Zn$_{0.625}$Mg$_{0.375}$S$_{0.375}$Se$_{0.625}$/Cd$_{0.4375}$Mg$_{0.5625}$S$_{0.8125}$Se$_{0.1875}$ heterojunction grown on GaAs(001); HSE06 with spin–orbit coupling; conduction band offset (Cd$_{0.4375}$Mg$_{0.5625}$S$_{0.8125}$Se$_{0.1875}$ relative to Zn$_{0.625}$Mg$_{0.375}$S$_{0.375}$Se$_{0.625}$) -0.346 eV; valence band offset (Zn$_{0.625}$Mg$_{0.375}$S$_{0.375}$Se$_{0.625}$ relative to Cd$_{0.4375}$Mg$_{0.5625}$S$_{0.8125}$Se$_{0.1875}$) 0.399 eV; theoretical band gap E$_g$ of Zn$_{0.625}$Mg$_{0.375}$S$_{0.375}$Se$_{0.625}$ 2.952 eV; theoretical band gap E$_g$ of Cd$_{0.4375}$Mg$_{0.5625}$S$_{0.8125}$Se$_{0.1875}$ 3.005 eV
Sr$_{0.5}$Ba$_{0.5}$ZrO$_3$/PbSn$_{0.75}$Hf$_{0.25}$O$_3$ heterojunction grown on BaSnO$_3$(001); a dielectric-dependent hybrid with spin–orbit coupling (remark: this method failed a lab check: barrier for electrons); conduction band offset (PbSn0.75Hf0.25O3 relative to Sr0.5Ba0.5ZrO3) -1.258 eV
AlSb$_{0.0625}$As$_{0.9375}$/GaSb$_{0.9375}$As$_{0.0625}$ heterojunction grown on InP(001); HSE06 with spin–orbit coupling; conduction band offset (GaSb0.9375As0.0625 relative to AlSb0.0625As0.9375) 0.281 eV; valence band offset (AlSb0.0625As0.9375 relative to GaSb0.9375As0.0625) -1.15 eV; theoretical band gap E$_g$ of AlSb0.0625As0.9375 1.56 eV; theoretical band gap E$_g$ of GaSb0.9375As0.0625 0.688 eV
GaP/Al$_{0.75}$In$_{0.25}$P heterojunction grown on GaP(001); HSE06 with spin–orbit coupling; conduction band offset (Al0.75In0.25P relative to GaP) -0.490 eV; valence band offset (GaP relative to Al0.75In0.25P) 0.289 eV; theoretical band gap E$_g$ of GaP 2.218 eV; theoretical band gap E$_g$ of Al0.75In0.25P 2.017 eV
GaN/Ga$_{0.8125}$In$_{0.1875}$N heterojunction grown on ZnO(10$\bar{1}$0); HSE06 with spin–orbit coupling; conduction band offset (Ga0.8125In0.1875N relative to GaN) -0.437 eV; theoretical band gap E$_g$ of GaN 3.047 eV; theoretical band gap E$_g$ of Ga0.8125In0.1875N 2.436 eV
SrSnO$_3$/KNb$_{0.5}$Ta$_{0.5}$O$_3$ heterojunction grown on SrSnO$_3$(001); a dielectric-dependent hybrid with spin–orbit coupling (remark: this method failed a lab check: barrier for electrons); conduction band offset (KNb0.5Ta0.5O3 relative to SrSnO3) -0.458 eV
InAs/In$_{0.3125}$Al$_{0.6875}$As$_{0.3125}$Sb$_{0.6875}$ heterojunction grown on In$_{0.625}$Al$_{0.375}$As(001); HSE06 with spin–orbit coupling; conduction band offset (In$_{0.3125}$Al$_{0.6875}$As$_{0.3125}$Sb$_{0.6875}$ relative to InAs) 1.21 eV; valence band offset (InAs relative to In$_{0.3125}$Al$_{0.6875}$As$_{0.3125}$Sb$_{0.6875}$) -0.282 eV; theoretical band gap E$_g$ of InAs 0.319 eV; theoretical band gap E$_g$ of In$_{0.3125}$Al$_{0.6875}$As$_{0.3125}$Sb$_{0.6875}$ 1.25 eV
In0.6875Al0.3125P/In0.625Al0.375As on InP(001); HSE06 with spin–orbit coupling; conduction band offset (In$_{0.625}$Al$_{0.375}$As relative to In$_{0.6875}$Al$_{0.3125}$P) -0.369 eV; valence band offset (In$_{0.6875}$Al$_{0.3125}$P relative to In$_{0.625}$Al$_{0.375}$As) -0.317 eV; theoretical band gap E$_g$ of In$_{0.6875}$Al$_{0.3125}$P 1.835 eV; theoretical band gap E$_g$ of In$_{0.625}$Al$_{0.375}$As 1.149 eV
Cd$_{0.375}$Hg$_{0.625}$S/Mg$_{0.875}$Cd$_{0.125}$Se heterojunction grown on InP(001); HSE06 with spin–orbit coupling; conduction band offset (Mg0.875Cd0.125Se relative to Cd0.375Hg0.625S) 1.700 eV; valence band offset (Cd0.375Hg0.625S relative to Mg0.875Cd0.125Se) 0.523 eV; theoretical band gap E$_g$ of Cd0.375Hg0.625S 0.926 eV; theoretical band gap E$_g$ of Mg0.875Cd0.125Se 3.148 eV
In$_{0.0625}$Al$_{0.6875}$Ga$_{0.25}$N/GaN heterojunction grown on GaN(0001); HSE06 with spin–orbit coupling; conduction band offset (GaN relative to In$_{0.0625}$Al$_{0.6875}$Ga$_{0.25}$N) -0.597 eV; theoretical band gap E$_g$ of In$_{0.0625}$Al$_{0.6875}$Ga$_{0.25}$N 4.213 eV; theoretical band gap E$_g$ of GaN 3.223 eV
GaP0.5625As0.4375/Ga0.625Al0.375P heterojunction grown on Ga0.625Al0.375P(110); HSE06 with spin–orbit coupling; conduction band offset (Ga0.625Al0.375P relative to GaP0.5625As0.4375) -0.152 eV; valence band offset (GaP0.5625As0.4375 relative to Ga0.625Al0.375P) 0.597 eV; theoretical band gap E$_g$ of GaP0.5625As0.4375 1.786 eV; theoretical band gap E$_g$ of Ga0.625Al0.375P 2.232 eV
PbHfO$_3$/SrHfO$_3$ heterojunction grown on SrHfO$_3$(001); a dielectric-dependent hybrid with spin–orbit coupling (remark: this method failed a lab check: barrier for electrons); conduction band offset (SrHfO$_3$ relative to PbHfO$_3$) 1.600 eV